Computed values

* Al<sub>5</sub>Au<sub>3</sub>Y<sub>2</sub> [Cmc2<sub>1</sub>], element: Al: r²SCAN, harmonic ratio of the lowest phonon gap's upper edge to its lower (1 if there is no gap) by r2SCAN 1.06, zero-point energy by r2SCAN 33.3 meV per atom, vibrational entropy at 298 K by r2SCAN 331 J/(mol K), mean frequency of Al's vibrations by r2SCAN 245 cm⁻¹, mean force constant of Al by r2SCAN 103 N/m, root-mean-square displacement of Al along one axis at 0 K by r2SCAN 0.0542 Å
* YHfRu2 [P4/mmm]: r²SCAN energy above hull 60 meV/atom, cohesive energy 6.31 eV/atom, states at Fermi level 0.37 per eV per atom, unenhanced Sommerfeld coefficient 3.52 mJ/(mol K²), density 10.82 g/cm³, formation energy with spin-orbit coupling -0.546 eV/atom
* amorphous B<sub>42</sub>H<sub>23</sub>Si<sub>23</sub>N<sub>12</sub> (mass density 1.703 g cm⁻³): r²SCAN+rVV10 (remark: a learned potential made the glass) vibrational entropy at 300 K 1.24 k_B per atom, zero-point energy 140 meV/atom
* AlZn<sub>5</sub>Mg [Pnma]: r²SCAN energy above hull 46 meV/atom, cohesive energy 1.84 eV/atom, states at Fermi level 0.26 per eV per atom, unenhanced Sommerfeld coefficient 4.27 mJ/(mol K²), density 5.71 g/cm³
* Sc3AlSi2 [Immm]: r²SCAN energy above hull 40 meV/atom, cohesive energy 4.89 eV/atom, states at Fermi level 0.56 per eV per atom, unenhanced Sommerfeld coefficient 7.86 mJ/(mol K²), density 3.22 g/cm³
* CoNiAgIr [Pmm2], +0.5% uniaxial strain along [010]: PBEsol+DMFT electronic heat capacity coefficient γ 63.04 mJ/(mol K²)
* ZnPd<sub>2</sub>Ni [Fm-3m]: PBEsol+DMFT electronic heat capacity coefficient γ 83.44 mJ/(mol K²)
* In<sub>3</sub>CoLa<sub>4</sub> [P4/mmm]: r²SCAN energy above hull 58 meV/atom, cohesive energy 3.92 eV/atom, states at Fermi level 0.56 per eV per atom, unenhanced Sommerfeld coefficient 10.48 mJ/(mol K²), density 6.87 g/cm³
* hexagonal NiTe: GGA-PBEsol entropy at 298.15 K 77.30 J/(mol K) [lab value: standard entropy 80.1 J/(mol K) (298 K)]
* Ni<sub>3</sub>IrV<sub>4</sub> [R-3m], pressure: 4.5 GPa: PBEsol+DMFT electronic heat capacity coefficient γ 46.712 mJ/(mol K²)
* WRuO<sub>5</sub> [Amm2], under biaxial strain of +1.5% in the (100) plane, other dimensions fixed: PBEsol+DMFT electronic heat capacity coefficient γ 5.922 mJ/(mol K²)
* Ca6Rh2Pt [Immm]: r²SCAN energy above hull 71 meV/atom, cohesive energy 3.67 eV/atom, states at Fermi level 0.56 per eV per atom, unenhanced Sommerfeld coefficient 11.97 mJ/(mol K²), density 4.52 g/cm³, formation energy with spin-orbit coupling -0.426 eV/atom
* NiGeP3 [Cc]: PBEsol+DMFT electronic heat capacity coefficient γ 3.910 mJ/(mol K²)
* B<sub>4</sub>As<sub>3</sub>P [Cm]: PET-OMAD-S (machine-learned potential) mean linear thermal expansion coefficient at 300 K 3.076 10⁻⁶/K, mean Grüneisen parameter at 300 K 0.600, heat capacity at constant pressure at 300 K 135.12 J/(mol K), entropy at 298.15 K 122.80 J/(mol K)
* Hg<sub>3</sub>MgS<sub>4</sub> [P-43m]: r²SCAN+rVV10 isochoric heat capacity (50 K) 75.2 J/(mol K), isochoric heat capacity (100 K) 120.8 J/(mol K), isochoric heat capacity (200 K) 168.8 J/(mol K), isochoric heat capacity (298 K) 184.0 J/(mol K), isochoric heat capacity (600 K) 195.2 J/(mol K), isochoric heat capacity (1000 K) 198.4 J/(mol K)
* ZrAg<sub>2</sub>CsCl<sub>8</sub> [P-1]: r²SCAN+rVV10 energy above hull 85 meV/atom, cohesive energy 3.50 eV/atom, states at Fermi level 0.26 per eV per atom, unenhanced Sommerfeld coefficient 7.2 mJ/(mol K²), density 3.70 g/cm³
* 12R-AlNaCs<sub>2</sub>F<sub>6</sub>: r²SCAN vibrational entropy (50 K) 35 J/(mol K), vibrational entropy (100 K) 97 J/(mol K), vibrational entropy (200 K) 204 J/(mol K), vibrational entropy (298 K) 285 J/(mol K), vibrational entropy (600 K) 445 J/(mol K), vibrational entropy (1000 K) 569 J/(mol K)
* Sc<sub>5</sub>AsSe<sub>5</sub> [C2/m]: r²SCAN energy above hull 0.0 meV/atom, cohesive energy 5.14 eV/atom, states at Fermi level 0.34 per eV per atom, unenhanced Sommerfeld coefficient 8.8 mJ/(mol K²), density 4.78 g/cm³
* Ni<sub>5</sub>AsTe<sub>2</sub> [I4/mmm]: r²SCAN+rVV10 energy above hull 11 meV/atom, cohesive energy 4.27 eV/atom, states at Fermi level 0.64 per eV per atom, unenhanced Sommerfeld coefficient 12.08 mJ/(mol K²), density 8.03 g/cm³, formation energy with spin-orbit coupling -0.191 eV/atom
* MoNb<sub>3</sub>Ta [P-1]: r²SCAN energy above hull 16 meV/atom, cohesive energy 6.64 eV/atom, states at Fermi level 1.11 per eV per atom, unenhanced Sommerfeld coefficient 13.10 mJ/(mol K²), density 10.55 g/cm³, formation energy with spin-orbit coupling -0.067 eV/atom
* VPdPt [Imm2]: r²SCAN energy above hull 12 meV/atom, cohesive energy 5.30 eV/atom, states at Fermi level 0.57 per eV per atom, unenhanced Sommerfeld coefficient 4.02 mJ/(mol K²), density 13.49 g/cm³, formation energy with spin-orbit coupling -0.478 eV/atom
* KH<sub>2</sub>S<sub>3</sub> [P1]: a learned potential, harmonic, on a structure that the potential relaxed and DFT didn't ratio of the lowest phonon gap's upper edge to its lower (1 if there is no gap) by a learned potential 1.05, zero-point energy by a learned potential 96.3 meV per atom, vibrational entropy at 298 K by a learned potential 177.6 J/(mol K)
* Al<sub>2</sub>AgTi [P-6m2]: PET-OMAD-S (machine-learned potential) lowest optical phonon at the zone centre (negative if imaginary) 106.6 cm⁻¹, mean linear thermal expansion coefficient at 300 K 23.50 10⁻⁶/K, thermal expansion coefficient across the c axis at 300 K -7.219 10⁻⁶/K, thermal expansion coefficient along the c axis at 300 K 84.93 10⁻⁶/K, mean Grüneisen parameter at 300 K 2.630, heat capacity at constant pressure at 300 K 97.32 J/(mol K)
* Eu<sub>2</sub>KBr<sub>6</sub> [P-31m]: r²SCAN+rVV10 energy above hull 0.0 meV/atom, cohesive energy 3.73 eV/atom, states at Fermi level 1.00 per eV per atom, unenhanced Sommerfeld coefficient 21.24 mJ/(mol K²), density 4.10 g/cm³